Calculated properties

PrCo₄B in P6/mmm by r2SCAN => states at the Fermi level 0.52 per eV per atom
La₇Rh₅ in C2/m by r2SCAN => states at the Fermi level 0.62 per eV per atom
Nb₅Al₂Sb in I4/mcm by r2SCAN => states at the Fermi level 0.29 per eV per atom
AgAu₅Zn₂ in Immm by r2SCAN => states at the Fermi level 0.28 per eV per atom
IrPtZnGa in Pmmm by r2SCAN => states at the Fermi level 0.27 per eV per atom
MgHfZr in I4mm by r2SCAN => states at the Fermi level 0.55 per eV per atom
Pd₅Ge₃ in C2/c by r2SCAN => states at the Fermi level 0.33 per eV per atom
NiRhPt₂ in Cmmm by r2SCAN => states at the Fermi level 0.92 per eV per atom
MgAu6Ge in P4/mmm by r2SCAN => states at the Fermi level 0.33 per eV per atom
Ca3IrAg in Fmmm by r2SCAN => states at the Fermi level 0.43 per eV per atom
BiCuSnTe₃ in P2₁/m by r²SCAN+rVV10 => states at the Fermi level 0.27 per eV per atom
Zr₂Cu₂SnSiAs₂ in P-4m2 by r2SCAN => states at the Fermi level 0.14 per eV per atom
Mg₂Ni₂In₃ in C2/m by r2SCAN => states at the Fermi level 0.30 per eV per atom
VSiAs in P4/nmm by r2SCAN => states at the Fermi level 0.16 per eV per atom
La2MgZn4Ge3 in P-4m2 by r2SCAN => states at the Fermi level 0.25 per eV per atom
Hf₃Ta₂Ge₃ in P6₃/mcm by r2SCAN => states at the Fermi level 0.51 per eV per atom
MnNi₁₂Cu₃ in P4/mmm by r2SCAN => states at the Fermi level 0.76 per eV per atom
Y₂AuZn₅ in Cmcm by r2SCAN => states at the Fermi level 0.48 per eV per atom
Sc₄NiIr₂Zn in R-3m by r2SCAN => states at the Fermi level 0.59 per eV per atom
NbNi₈ in I4/mmm by r2SCAN => states at the Fermi level 1.09 per eV per atom
MoPd6Ga in P4/mmm by r2SCAN => states at the Fermi level 0.42 per eV per atom
Ca₂MgCu₃Sn₄ in P-4m2 by r2SCAN => states at the Fermi level 0.38 per eV per atom
hexagonal close-packed thulium by r2SCAN => states at the Fermi level 0.85 per eV per atom
DyAl in Pbcm by r2SCAN => states at the Fermi level 0.54 per eV per atom